DFT results

## AuCu<sub>3</sub>Zn<sub>4</sub> in P4/mmm
PET-OMat-S (machine-learned potential) results
unit cell volume: 110.5 Å³
number of atoms in the cell: 8

## Ca<sub>2</sub>Pt<sub>2</sub>Hg in Immm
hybrid DFT (HSE06) results
cell volume V: 225.4 Å³
number of atoms in the cell: 10
volume per atom: 22.54 Å³